Calculated properties

Task: estimate the r2SCAN with HSE06 band edges result for Sb(Sn) in stannite copper cadmium tin selenide (space group I-42m, tetragonal).
Answer: unpaired electrons (charge +1) 0.00 and unpaired electrons (charge 0) 1

Task: estimate the r2SCAN with HSE06 band edges result for Re(Ti) in rutile (titanium dioxide).
Answer: unpaired electrons (charge +3) 0.00, unpaired electrons (charge +2) 1, unpaired electrons (charge +1) 2, unpaired electrons (charge 0) 3, unpaired electrons (charge -1) 2 and unpaired electrons (charge -3) 0.00

Q: What does r2SCAN with HSE06 band edges give for Ba(K) in K3Zn2F7 (potassium zinc fluoride) (space group I4/mmm, tetragonal) (site at 0 0 0, multiplicity 2, Wyckoff letter a) (remark: further charges may be stable)?
A: The unpaired electrons (charge +1) is 0.00 and the unpaired electrons (charge 0) is 1.

Q: What does r2SCAN+rVV10 with HSE06 band edges give for V(Ge) in Cu2CdGeTeSe3 (space group Cm, monoclinic)?
A: The unpaired electrons (charge -1) is 1 and the unpaired electrons (charge -2) is 2.

Q: What does r2SCAN with HSE06 band edges give for V(Ga) in strontium gallate (SrGa2O4) (space group P2_1, monoclinic) (site at 0.29 0.33 0.81, multiplicity 2, Wyckoff letter a)?
A: The unpaired electrons (charge -3) is 0.00.

Q: What does r2SCAN with HSE06 band edges give for Ba(Zr) in cubic barium zirconate (remark: further charges may be stable)?
A: The unpaired electrons (charge +3) is 1, the unpaired electrons (charge 0) is 0.00 and the unpaired electrons (charge -2) is 0.00.

Task: estimate the r2SCAN+rVV10 with HSE06 band edges result for F(Se) in TlDySe2 (thallium dysprosium selenide) (space group R-3m, rhombohedral).
Answer: unpaired electrons (charge +1) 0.00, unpaired electrons (charge 0) 1 and unpaired electrons (charge -1) 0.00

Task: estimate the r2SCAN with HSE06 band edges result for V(Ge) in BeZnGe2As4 (space group I-4, tetragonal) (2b site (0, 0, 0.5)) (remark: further charges may be stable).
Answer: unpaired electrons (charge 0) 0.00 and unpaired electrons (charge -3) 1

Task: estimate the r2SCAN with HSE06 band edges result for F on O's site in LiPrO2 (space group P21/c) (site 4e at 0.07 0.63 0.8) (remark: further charges may be stable).
Answer: unpaired electrons (charge +1) 0.00 and unpaired electrons (charge 0) 1

Task: estimate the r2SCAN with HSE06 band edges result for As(Se) in AgCu2PSe4 (space group I-42m, tetragonal).
Answer: unpaired electrons (charge 0) 1 and unpaired electrons (charge -1) 0.00

Q: What does r2SCAN with HSE06 band edges give for Ge vacancy in wurtzite-stannite Cu2CdGeS4 (space group Pmn21)?
A: The unpaired electrons (charge +2) is 0.00, the unpaired electrons (charge +1) is 1, the unpaired electrons (charge 0) is 0.00, the unpaired electrons (charge -1) is 3 and the unpaired electrons (charge -2) is 2.